Calculated properties

RuRh4Al5 [P4/mmm] by r²SCAN -> absorption cross section per particle volume (C_abs/V) for a small sphere immersed in water, 400 to 700 nm 18 μm²/μm³, absorption cross section per particle volume (C_abs/V) for a small sphere immersed in water, 700 to 1350 nm 6.7 μm²/μm³
ZnGaON [Pca2_1], conduction electrons by r2SCAN with spin–orbit coupling -> S at carrier concentration 1e+18 cm⁻³ and T = 300 K -283 μV K⁻¹, S at carrier concentration 1e+19 cm⁻³ and T = 300 K -113 μV K⁻¹, S at carrier concentration 1e+20 cm⁻³ and T = 300 K -30 μV K⁻¹
Bi2Sn2Se5 [P-3m1], positive charge carriers (holes) by HSE06 with spin–orbit coupling -> S at carrier concentration 1e+18 cm⁻³ and T = 600 K 124 μV K⁻¹, S at carrier concentration 1e+19 cm⁻³ and T = 600 K 228 μV K⁻¹, S at carrier concentration 1e+20 cm⁻³ and T = 600 K 255 μV K⁻¹, S at carrier concentration 1e+21 cm⁻³ and T = 600 K 93 μV K⁻¹
Al17O21N3 [P1], interstitial hydrogen atom (H_i) by r2SCAN with HSE06 band edges (remark: further charges may be stable) -> (+/-) level relative to the valence band maximum 4.07 eV, (+/-) level's depth below the conduction band minimum 1.80 eV